Formula & Symmetry & Functional & Result \\
\hline
BaLaS2Br & P4/nmm & PET-MAD-S 1.6 (machine-learned potential) & unit cell volume 302.5 Å³; number of formula units Z 2 \\
TiVInC & P-6m2 & r²SCAN & unit cell volume 113.0 Å³; number of atoms in the cell 8 \\
YScOSe2 & P4/nmm & AM05 & cell volume 201.8 Å³; number of atoms in the cell 10; volume per atom 20.18 Å³ \\
PdAsSe & Immm & rev-vdW-DF2 & volume of the unit cell 228.9 Å³; number of atoms in the cell 12 \\
germanium dibromide (GeBr2) & P-3m1 & rev-vdW-DF2 & cell volume (3 atoms) 88.05 Å³; volume per atom 29.35 Å³ \\
AlInN2 & P-4m2 & PW91 & unit-cell volume 52.42 Å³; number of formula units Z 1; volume per atom 13.10 Å³ \\
TaNb3C2N2 & I4/mmm & PBEsol & volume of the conventional unit cell 171.9 Å³; number of formula units Z 2 \\
Ba2SrSO6 & Fm-3m & r2SCAN+D3(BJ)-ATM & unit cell volume (Z = 4) 543.7 Å³ \\
CdAlGaS4 & I-4 & rev-vdW-DF2 & conventional cell volume 317.0 Å³; number of atoms in the cell 14 \\
AgGa2BiSe2 & I-4m2 & r²SCAN & unit cell volume 328.8 Å³; number of atoms in the cell 12 \\
sodium yttrium oxide (NaYO2) & R-3m & r²SCAN & cell volume V (hexagonal axes, 12 atoms) 164.9 Å³; volume per atom 13.74 Å³ \\
HfSnO4 & I41/a & PBE & cell volume V (Z = 4) 280.2 Å³ \\
ScInN2 & Pmmn & PET-OMat-S+D3(BJ) (machine-learned potential) & cell volume V 95.72 Å³; number of formula units Z 2; volume per atom 11.96 Å³ \\
AgIn2SnBi & P3m1 & r²SCAN & unit cell volume (Z = 1) 137.9 Å³ \\
Li4MnCl5 & P4/nmm & r2SCAN+U+rVV10 & volume of the unit cell 344.2 Å³; number of atoms in the cell 20 \\
Si2CGe & R3m & PBEsol & cell volume V (hexagonal axes, Z = 3) 177.0 Å³; volume per atom 14.75 Å³ \\
SrCuO4 & P-1 & SevenNet-0 (machine-learned potential) & volume of the unit cell (Z = 2) 164.7 Å³ \\
Sn2PbSi & R3m & MS1 & cell volume (hexagonal axes, Z = 6) 779.0 Å³ \\
BaIn4Se7 & Pmn21 & r2SCAN+rVV10 & volume of the unit cell 712.8 Å³; number of formula units Z 2 \\
Zr6C2O & P42/mnm & r2SCAN+rVV10 & cell volume V (Z = 2) 299.1 Å³ \\
hafnium digermanide (HfGe2) & Cmcm & r2SCAN+SOC & unit-cell volume (12 atoms) 213.3 Å³ \\
Li3CuGaAl3Ge8N16 & P1 & r²SCAN & volume of the conventional unit cell 347.5 Å³; number of atoms in the cell 32; volume per atom 10.86 Å³ \\
Ta3Mo3C & P21/m & r²SCAN & unit cell volume (70 atoms) 1068 Å³ \\
ScRu2Si2 & I4/mmm & MACE-MPA-0 (machine-learned potential) & unit-cell volume (10 atoms) 160.2 Å³ \\